{"formula": "monoclinic KCrGeS3", "sg": "#11", "xc": "r2SCAN meta-GGA", "net magnetization [T]": 0.26}
{"formula": "Rb2PaF6", "sg": "P42/mnm", "xc": "r2SCAN meta-GGA", "net magnetization [T]": 0.054}
{"formula": "Ruddlesden–Popper Sr3V2O7", "sg": "I4/mmm", "xc": "r2SCAN meta-GGA", "net magnetization [T]": 0.16, "electron spin polarisation at εF [%]": 100}
{"formula": "monoclinic RbYbP4O12", "sg": "#14", "xc": "r2SCAN meta-GGA", "net magnetization [T]": 0.049}
{"formula": "rhombohedral NaIn2PuBr6", "sg": "#146", "xc": "r²SCAN+U", "net magnetization [T]": 0.16}
{"formula": "rhombohedral CaCo12B6", "sg": "#166", "xc": "r2SCAN meta-GGA", "net magnetization [T]": 0.65, "electron spin polarisation at εF [%]": -22}
{"formula": "rhombohedral Ag3CrF6", "sg": "#167", "xc": "r²SCAN+U", "net magnetization [T]": 0.24}
{"formula": "monoclinic Ba2Np3S8", "sg": "#12", "xc": "r²SCAN+rVV10", "net magnetization [T]": 0.27}